AcBiOS2 [P4/nmm, no. 129] by r²SCAN => electric field gradient (EFG) Vzz at oxygen nuclei 1.12 ×10²¹ V/m², O-site field-gradient asymmetry parameter 0.00, magnitude of CQ(O) 0.692 MHz, highest zero-field quadrupole resonance frequency of the O nuclei 0.208 MHz
orthorhombic ammonia borane by r²SCAN+rVV10 => electric field gradient (EFG) Vzz at nitrogen nuclei -2.77 ×10²¹ V/m², N-site field-gradient asymmetry parameter 0.24, magnitude of CQ(N) 1.37 MHz, highest zero-field quadrupole resonance frequency of the N nuclei 1.11 MHz, electric field gradient (EFG) Vzz at boron nuclei 1.43 ×10²¹ V/m², B-site field-gradient asymmetry parameter 0.07
Mg4In2Ga [Cmcm, no. 63] by r²SCAN => electric field gradient (EFG) Vzz at indium nuclei 2.12 ×10²¹ V/m², In-site field-gradient asymmetry parameter 0.77, magnitude of CQ(In) 39.5 MHz, highest zero-field quadrupole resonance frequency of the In nuclei 6.26 MHz, electric field gradient (EFG) Vzz at gallium nuclei 8.55 ×10²¹ V/m², Ga-site field-gradient asymmetry parameter 0.90
LaBeThN3 [P21/m, no. 11] by r²SCAN => electric field gradient (EFG) Vzz at lanthanum nuclei -9.71 ×10²¹ V/m², La-site field-gradient asymmetry parameter 0.43, magnitude of CQ(La) 48.4 MHz, highest zero-field quadrupole resonance frequency of the La nuclei 10.2 MHz, electric field gradient (EFG) Vzz at beryllium nuclei -0.69 ×10²¹ V/m², Be-site field-gradient asymmetry parameter 0.16